1. Ca8In in I4/mmm: r2SCAN field gradient Vzz (In) -7.13 ×10²¹ V/m², field gradient's asymmetry (In) 0.00, quadrupole coupling size (In) 133 MHz, highest NQR line (In) 22.2 MHz